Calculated properties

| formula | space group | theory | result |
|---|---|---|---|
| Rb2TlAsF6 | R3 | r2SCAN + spin-orbit coupling | r2SCAN gap with the coupling 4.36 eV |
| half-Heusler MgNiSb | - | r²SCAN | mean interband ε2 from 800 to 2500 nm 4.2 |
| C<sub>2</sub>GeSi<sub>7</sub> | R3m | PBEsol | lowest optical phonon at the zone centre (negative if imaginary) 72.87 cm⁻¹ |
| Ca<sub>2</sub>Pd<sub>2</sub>Sn<sub>3</sub>Pb | Cm | PBEsol | volume 23 Å³ per atom |